First-principles data

Compound, Symmetry, Functional, vib. free energy (50 K) [meV/atom], vib. free energy (100 K) [meV/atom], vib. free energy (200 K) [meV/atom], vib. free energy (298 K) [meV/atom], vib. free energy (600 K) [meV/atom], vib. free energy (1000 K) [meV/atom]
triclinic NbSbF10, No. 2, r²SCAN+rVV10, 57, 54, 40, 17, -90, -289
trigonal Cs2UCl6, No. 164, r²SCAN+U, 19, 10, -22, -65, -242, -537
CdSb-type ZnSb, -, r2SCAN, 21, 15, -11, -49, -209, -482
Rb2Zn(H2P2O7)2·2H2O, P-1, r2SCAN, 142, 140, 131, 117, 46, -93
cubic PdGe2, No. 225, r2SCAN, 23, 17, -8, -45, -201, -467
tetragonal CuCoAlSe4, No. 91, r2SCAN, 33, 30, 12, -16, -144, -374
hexagonal SrBi2O6, No. 193, r2SCAN, 58, 55, 43, 23, -78, -266
tetragonal YSi3, No. 139, r2SCAN, 41, 38, 25, 1, -112, -321
orthorhombic Ba2Cu2O5, No. 33, r2SCAN, 56, 53, 40, 18, -87, -282
monoclinic BaSrVS4, No. 11, r²SCAN+rVV10, 33, 29, 8, -23, -160, -401
monoclinic TaS3, No. 11, r²SCAN+rVV10, 45, 43, 31, 9, -97, -297
trigonal C6H15BrN3NaO3, No. 159, r²SCAN+rVV10, 224, 223, 218, 210, 165, 70
cubic CuMn4AlSe8, No. 216, r2SCAN, 28, 24, 3, -29, -171, -418
trigonal BaTiTeO6, No. 149, r2SCAN, 69, 67, 56, 39, -50, -222
monoclinic BaTeF, No. 12, r²SCAN+rVV10, 23, 17, -9, -47, -205, -475